Task: estimate the DFT-HSE06 result for Zn3GeP2S2 in Pmc2_1.
Answer: average volume per atom 20 Å^3/atom

Q: What does DFT-r2SCAN give for Pr2Zn6Ge3 in P-62m (remark: 4f moments left out)?
A: The total magnetic moment per atom is 0.0 μ_B/atom.

Q: What does RPBE give for ordered Sc0.5Al0.5N in P4/nmm (+2.4% isotropic strain within the (001) plane)?
A: The average volume per atom is 11 Å^3/atom.

Task: estimate the r²SCAN+U result for SrNiO3 in Pm-3m.
Answer: crystal density 5.73 g/cm³, energy relative to competing phases 130 meV per atom and density of states at the Fermi level 0.48 per eV per atom